DFT results

Ba2SrSnO (P4/mmm) was studied in PET-OMAD-S (machine-learned potential), where its cell volume (Z = 1) equals 150.1 Å³ and its volume per atom equals 30.02 Å³.
CaRhMnSi<sub>2</sub> (I-4m2) was studied in GGA-PBEsol, where its unit-cell volume equals 160.6 Å³, its number of formula units Z equals 2 and its volume per atom equals 16.06 Å³.
ordered Cd<sub>0.4</sub>Zn<sub>0.6</sub>Se (I-4m2) was studied in Stillinger-Weber (force field), where its unit-cell volume (20 atoms) equals 492.7 Å³ and its volume per atom equals 24.63 Å³.
La2BiO2 (I4/mmm) was studied in HSE, where its cell volume V (10 atoms) equals 235.2 Å³ and its volume per atom equals 23.52 Å³.
RbK4CuSb2 (No. 166) was studied in PET-MAD-S 1.6 (machine-learned potential), where its unit cell volume (hexagonal axes, 24 atoms) equals 863.7 Å³ and its volume per atom equals 35.99 Å³.
bcc Pd was studied in GGA-PBE, where its conventional cell volume equals 30.84 Å³, its number of atoms in the cell equals 2 and its volume per atom equals 15.42 Å³.
Within bond-order (force field), ZnTe (P4<sub>2</sub>/mnm) is found to have a unit cell volume (8 atoms) of 236.2 Å³ and a volume per atom of 29.52 Å³.
AgIn (P-6m2) was studied in GGA-PBEsol, where its cell volume (2 atoms) equals 39.76 Å³.
Within r2SCAN+U, Cu<sub>5</sub>FeRh<sub>6</sub>O<sub>13</sub> (P3m1) is found to have a unit-cell volume of 291.2 Å³ and a number of atoms in the cell of 25.
Within EAM (force field), Mo4W5 (C2/m) is found to have a unit cell volume of 285.9 Å³ and a number of atoms in the cell of 18.
Ti4MnAs (P4/mcc) was studied in GGA-PBE, where its conventional cell volume equals 193.8 Å³, its number of formula units Z equals 2 and its volume per atom equals 16.15 Å³.
Within r²SCAN, K2BaSnSe4 (No. 121) is found to have a conventional cell volume (16 atoms) of 503.7 Å³.